Simulation summary

Sc2PS (R-3m, #166)
functional: r2SCAN
states at the Fermi level: 0.37 per eV per atom

TbCoGa5 (P4/mmm, #123)
functional: r2SCAN with the coupling to phonons
Sommerfeld coefficient γ in r2SCAN, with any correction for spin-orbit coupling: 5.41 mJ/(mol K²)

CmBO3 (Pnma, #62)
functional: r2SCAN shifted to the HSE06 gap
refractive index at long wavelengths: 1.88
electronic permittivity: 3.53
refractive index at 589 nm: 1.90
birefringence at long wavelengths: 0.059
birefringence at 589 nm: 0.062
Abbe number: 62

Ag2PbSiF8 (P2/m)
functional: r2SCAN
nearest neighbours (Si–F): 1.68 Å
nearest neighbours (Ag–F): 2.36 Å
nearest neighbours (Pb–F): 2.49 Å

Cu4PtNi (Pm)
functional: r2SCAN
volume: 12.0 Å³/atom

Zn2WMoN4 (P-6m2)
functional: HSE06
calculated band gap: 0.92 eV

ε-Cu15Si4(110)/cubic Sc2O3(110) stack
functional: r2SCAN+rVV10
shortest distance across: 1.70 Å
interface dipole: 1.80 eV

Rb2SrCaAs2 (P-4m2)
functional: SOGGA
remark: doubtful
mean electronic relative permittivity: 6.197
long-wavelength refractive index (mean over directions): 2.490